{"formula": "ZrNiHg", "sg": "Cmcm", "xc": "r2SCAN", "net magnetic moment [μB/formula unit]": 0.00}
{"formula": "orthorhombic LiSr2Fe3O6", "sg": "Fmmm", "xc": "PBE+U", "magnetic moment per formula unit [μB]": 0.00}
{"formula": "monoclinic CrP2O7", "sg": "P21", "xc": "r2SCAN+U", "total spin moment [μB/formula unit]": 2.0}
{"formula": "tetragonal Zr2Co", "sg": "I4/mcm", "xc": "BLYP", "total magnetic moment [μB per formula unit]": 0.00}
{"formula": "monoclinic Rh2S3 (rhodium(III) sulfide)", "sg": "P21/m", "xc": "r2SCAN", "net moment [μB per formula unit]": 0.00}
{"formula": "cubic Fe6Sn23", "sg": "Fm-3m", "xc": "r2SCAN", "magnetic moment [μB per formula unit]": 0.00}
{"formula": "orthorhombic Cr4SeS5", "sg": "Iba2", "xc": "r2SCAN+rVV10", "total magnetic moment per formula unit [μB]": 12.0}
{"formula": "Ba7V2Al11", "sg": "P-3m1", "xc": "PBE", "total magnetic moment [μB per formula unit]": 0.00}
{"formula": "Mg2LaScMn4Al2", "sg": "C222", "xc": "PBEsol", "remark": "another spin order may be lower", "total magnetic moment per formula unit [μB]": 4.23}
{"formula": "orthorhombic Sr4FeOS4", "sg": "Cmc21", "xc": "r2SCAN", "net moment [μB per formula unit]": 0.00}
{"formula": "orthorhombic LiLa4CrO8", "sg": "Cmmm", "xc": "r2SCAN", "net magnetic moment [μB per formula unit]": 0.00}
{"formula": "B19 TiAu", "sg": "Pmma", "xc": "LDA (VWN)", "remark": "doubtful: the smearing may have much effect on the result", "total magnetic moment [μB/formula unit]": 0.21}